Simulation summary

compound & symmetry & system & theory & result \\
\hline
PSe2Ti2 & No. 166 & sheet, 1 layer & PBEsol+DMFT & linear specific heat coefficient γ 5.260 mJ/(mol K²) \\
Ag6In2Sn & No. 2 & - & r2SCAN & energy above the convex hull 42 meV per atom; cohesive energy (E_coh) 2.81 eV/atom; D(E_F) 0.25 per eV per atom; Sommerfeld constant without mass enhancement 5.40 mJ/(mol K²); mass density 9.58 g/cm3; formation energy E_f calculated with spin–orbit coupling (SOC) -0.006 eV/atom \\